First-principles data

manganese disilicide (MnSi2) (space group No. 139) by SevenNet-l3i5 (machine-learned potential) (remark: doubtful: it relaxed to a cell whose proportions differ from the given one's by over 8%) -> unit cell volume (Z = 2) 71.58 Å³
PdCuTe4 (space group No. 10) by DFT-PBEsol -> unit cell volume 139.9 Å³, number of formula units Z 1
FrAgSnCl4F2 (space group C2) by DFT-r2SCAN -> unit cell volume 527.6 Å³, number of atoms in the cell 18
MoFeSi (space group No. 62) by DFT-r2SCAN -> unit cell volume (Z = 4) 156.6 Å³
gold (Au) (space group No. 166) by DFT-PBEsol -> unit cell volume (hexagonal axes, 9 atoms) 153.1 Å³
EuP2O4I (space group No. 123) by DFT-PBEsol -> unit cell volume 117.9 Å³, number of formula units Z 1, volume per atom 14.74 Å³
MgCu2ZnO4 (space group No. 47) by DFT-PBEsol -> unit cell volume 74.38 Å³, number of atoms in the cell 8
RuRhAl (space group No. 47) by DFT-PBEsol -> unit cell volume 49.02 Å³, number of atoms in the cell 3